* Li1 S2 Zr1 [P-3m1, no. 164]: PBEsol net magnetic moment 0.00 μB per formula unit
* Ba4 O12 Pt3 Y1 [C2/m, no. 12]: r²SCAN total spin moment 0.95 μB/formula unit
* Ra2AcTaO6 [Fm-3m]: r²SCANh total spin moment 0.00 μB/formula unit
* Hg1 Mg1 O2 [P6_3/mmc, no. 194]: PBEsol total magnetic moment 0.00 μB per formula unit
* Ga3 Nd3 Pt8 [C2/m, no. 12]: r²SCAN (remark: 4f moments left out) magnetic moment 0.00 μB per formula unit
* Na3 Nb1 S3 Se1 [R3m, no. 160]: r²SCAN+D3 total magnetic moment 0.00 μB per formula unit
* Cr5 Ge3 [I4/mcm, no. 140]: r²SCAN net magnetic moment 0.00 μB/formula unit
* Mn1 N1 Ni2 [Pbcm, no. 57]: r²SCAN+rVV10 magnetic moment 1.2 μB/formula unit
* Al5 Co2 Ni2 Ru1 [P4mm, no. 99]: N12 magnetic moment per formula unit 0.31 μB
* Cd1 Co1 Rh2 [Fm-3m, no. 225]: r²SCAN total spin moment 3.81 μB/formula unit
* CrCo2NiN [P4/mmm]: r²SCAN (remark: another spin order may be lower) total spin moment 5.86 μB per formula unit
* K1 La1 S4 Si1 [P2_1, no. 4]: r²SCAN magnetic moment per formula unit 0.00 μB
* C2 Pb1 S2 Ta3 [P6_3/mmc, no. 194]: r²SCAN net moment 0.00 μB/formula unit
* Ba4Lu3HO7I2 [I4mm]: HSEsol total spin moment 0.00 μB/formula unit
* Cr1 I6 Tl4 [P4/mnc, no. 128]: r²SCAN+U+rVV10 total spin moment per formula unit 4.00 μB
* Ta2 Zr1 [P-3m1, no. 164]: r²SCAN total magnetic moment per formula unit 0.00 μB